Calculated properties

* orthorhombic IrGa in Pnma: r²SCAN+SOC density of states within about 0.4 eV of the Fermi level 0.590 states/eV per atom
* tetragonal ZrZnAl$_{2}$ in P4/mmm: optPBE-vdW density of states within about 0.4 eV of the Fermi level 0.265 states/eV per atom
* Ta10Ge7 in P-31m: DFT-PBEsol density of states within about 0.4 eV of the Fermi level 0.465 states/eV per atom, shear modulus (Hill average) 98.84 GPa, Young's modulus (Hill average) 255.7 GPa, elastic constant C11 360.1 GPa, elastic constant C12 137.8 GPa, elastic constant C13 127.8 GPa
* hexagonal GaB$_{2}$ in P6/mmm: r²SCAN+D4 density of states within about 0.4 eV of the Fermi level 0.146 states/eV per atom
* orthorhombic ZrNiGe in Pnma: DFT-PBEsol density of states within about 0.4 eV of the Fermi level 0.482 states/eV per atom
* orthorhombic Sr$_{2}$AgGa$_{4}$Ge$_{3}$ in C222, In-for-Ga substitution (site 2 of 3), 1-in-12 replacement: DFT (r2SCAN) density of states within about 0.4 eV of the Fermi level 0.289 states/eV per atom
* tetragonal KNa$_{2}$NiO$_{2}$ in I4/mmm, Sn-for-Ni substitution, 1-in-5 replacement: optB88-vdW density of states within about 0.4 eV of the Fermi level 0.454 states/eV per atom, spin polarisation near the Fermi level -77.79 %, net spin moment of the cell 3.822 μB, largest spin moment on one atom 0.756 μB
* rhombohedral SrPuO$_{4}$ in R-3m, neutral O vacancy (10-fold site), periodic cell with 24 atoms: DFT-PBEsol (remark: doubtful) density of states within about 0.4 eV of the Fermi level 0.618 states/eV per atom, spin polarisation near the Fermi level 100 %
* trigonal Cr$_{3}$Fe$_{3}$GeAs$_{2}$ in P31m, Mn-for-Fe substitution, 1-in-9 replacement: DFT-PBEsol (remark: doubtful) density of states within about 0.4 eV of the Fermi level 0.958 states/eV per atom, spin polarisation near the Fermi level 26.44 %, net spin moment of the cell 14.14 μB, largest spin moment on one atom 2.003 μB
* trigonal W$_{4}$IrRhAl$_{6}$ in P-3m1: DFT-PBEsol density of states within about 0.4 eV of the Fermi level 0.417 states/eV per atom
* Ta3W2Al6 in Cmmm: DFT-PBEsol density of states within about 0.4 eV of the Fermi level 0.487 states/eV per atom
* tetragonal Zr$_{3}$Se$_{2}$ in I4/mmm, C-for-Se substitution, 10% C-doped: vdW-DF2 density of states within about 0.4 eV of the Fermi level 0.663 states/eV per atom